First-principles data

Task: estimate the PET-OMat-S (machine-learned potential) result for Tl2MnGeTe4 [I-42m].
Answer: unit cell volume (Z = 2) 522.1 Å³

Q: What does PBEsol+D3(BJ) give for Hg4Te3Se [P-43m]?
A: The unit cell volume (8 atoms) is 255.9 Å³ and the volume per atom is 31.99 Å³.

Task: estimate the HSE12s result for Hf3SiC [#63].
Answer: unit cell volume 329.7 Å³ and number of formula units Z 4

Q: What does r²SCAN give for V4GeBC2 [#187]?
A: The unit-cell volume (Z = 1) is 84.72 Å³.

Q: What does LDA give for InScNAs [#156]?
A: The cell volume is 78.17 Å³ and the number of formula units Z is 1.

Q: What does GGA-PBEsol give for perovskite-type YRh3B?
A: The volume of the unit cell (Z = 1) is 71.44 Å³ and the volume per atom is 14.29 Å³.

Task: estimate the GGA-PBE result for Tl2ClBr [#38].
Answer: unit cell volume 281.2 Å³ and number of formula units Z 2

Q: What does GGA-PBEsol give for LiBr2F [#123]?
A: The cell volume is 86.25 Å³, the number of atoms in the cell is 4 and the volume per atom is 21.56 Å³.

Task: estimate the r2SCAN+rVV10 result for C5H5NO3S [#14].
Answer: volume of the unit cell 564.6 Å³, number of formula units Z 4 and volume per atom 9.410 Å³

Q: What does TPSSh give for TiRhCuSn [#216]?
A: The cell volume V is 242.6 Å³ and the number of formula units Z is 4.

Q: What does r²SCAN give for La2RuIr3As4 [P-4m2]?
A: The cell volume V is 186.3 Å³, the number of formula units Z is 1 and the volume per atom is 18.63 Å³.

Task: estimate the r2SCAN+D4 result for As3O3Br3 [#162].
Answer: volume of the unit cell 477.0 Å³, number of formula units Z 2 and volume per atom 26.50 Å³

Task: estimate the r2SCAN+U result for CoFe(PO4)2 [#11].
Answer: volume of the conventional unit cell 272.2 Å³ and number of atoms in the cell 24

Task: estimate the MACE-MPA-0 (machine-learned potential) result for Li2NbAsO6 [R3].
Answer: cell volume (hexagonal axes, Z = 3) 325.4 Å³ and volume per atom 10.85 Å³

Task: estimate the r2SCAN+U result for Ti7V8SiO28 [P1].
Answer: cell volume 529.3 Å³, number of atoms in the cell 44 and volume per atom 12.03 Å³

Q: What does GGA-PBE give for D03 Cu3Al?
A: The unit cell volume is 200.9 Å³ and the number of atoms in the cell is 16.

Task: estimate the GGA-PBE result for LiSrNbS4 [#82].
Answer: unit cell volume (14 atoms) 354.8 Å³

Q: What does r²SCAN give for HfTiP [P-62m]?
A: The unit-cell volume (9 atoms) is 143.9 Å³ and the volume per atom is 15.99 Å³.

Task: estimate the HSE06 result for In4AlAs4Sb [#160].
Answer: volume of the unit cell (hexagonal axes, 30 atoms) 857.1 Å³

Q: What does PET-OMat-S (machine-learned potential) give for W5AlN6 [#156]?
A: The unit cell volume (Z = 1) is 140.3 Å³.

Q: What does GGA-PBEsol give for Pb4GeSe5 [#79]?
A: The unit cell volume is 546.0 Å³ and the number of formula units Z is 2.

Task: estimate the GGA-PBEsol result for RbPbSbBr4Cl2 [#5].
Answer: unit cell volume 686.3 Å³ and number of atoms in the cell 18

Task: estimate the GGA-PBEsol result for CaPtGe [#189].
Answer: conventional cell volume (Z = 3) 171.5 Å³ and volume per atom 19.05 Å³

Task: estimate the PET-OMat-S+D3(BJ) (machine-learned potential) result for Al2Ga3P5 [#119].
Answer: unit cell volume 404.1 Å³ and number of formula units Z 2

Task: estimate the SevenNet-0 (machine-learned potential) result for Pb2FeNbO6 [P4/mmm].
Answer: unit-cell volume (Z = 1) 133.5 Å³

Task: estimate the PET-MAD-S 1.6 (machine-learned potential) result for Ta2NbMoP4 [#156].
Answer: conventional cell volume 123.4 Å³ and number of formula units Z 1

Q: What does GGA-PBE give for corundum-type Ti2O3 [#167]?
A: The cell volume V (hexagonal axes, Z = 6) is 316.8 Å³.

Q: What does r²SCAN give for In3Sn3Sb2 [#115]?
A: The conventional cell volume (Z = 1) is 283.0 Å³.

Q: What does GFN1-xTB (tight binding) give for Sn2Ge5Pb [#156]?
A: The cell volume is 225.1 Å³ and the number of atoms in the cell is 8.

Q: What does GGA-PBEsol give for ZnGa2SnAs4 [I-42m]?
A: The cell volume V is 381.2 Å³, the number of formula units Z is 2 and the volume per atom is 23.82 Å³.

Task: estimate the r2SCAN+rVV10 result for InH4F [#15].
Answer: volume of the conventional unit cell 394.1 Å³, number of formula units Z 4 and volume per atom 16.42 Å³

Q: What does r²SCAN give for SrAu2GaAl [#129]?
A: The cell volume (Z = 2) is 213.0 Å³.